SevenNet-0 (machine-learned potential) predicts that Mo2PtCu (Pmm2) has a cell volume V of 58.39 Å³, a number of atoms in the cell of 4 and a volume per atom of 14.60 Å³.
EAM (force field) predicts that cubic NiTa3 (Pm-3m, No. 221) has a cell volume V (Z = 1) of 60.65 Å³.